Computed values

| compound | symmetry | theory | Rb quadrupolar coupling constant CQ (absolute value) [MHz] | Rb NQR frequency ν_NQR (highest line) [MHz] |
|---|---|---|---|---|
| Cs-Rb-Au compound CsRb₂Au₃ | P4/mmm, No. 123 | r²SCAN | 2.16 | 1.08 |